Simulation summary

We ran DFT (r2SCAN) on B33 TiNi (Cmcm) and found that its r2SCAN work of adhesion to Cu(001) is 2.92 J m⁻², its γ_int with Cu(001) (r2SCAN) is 1.14 J m⁻² and its wetting ratio Wad/2γ with Cu(001) (r²SCAN) is 0.837.

We ran DFT (r2SCAN) on Ba2HfO4 (I4/mmm) (partner: Cu(001)) and found that its r2SCAN work of adhesion to Cu(001) is 0.57 J m⁻².